Ti₃WZn₂ (space group P4/mmm, #123); PBEsol; N(E) within ~0.4 eV of E_F: 0.870 states/eV per atom
Zn₄Se₃S (space group R3m, #160), substitutional Al impurity at the Zn site, Wyckoff position 3a (0, 0, 0); r²SCAN with HSE06 band edges; (0/+) defect level above the top of the valence band: 2.45 eV; (0/+) defect level below the bottom of the conduction band: 0.02 eV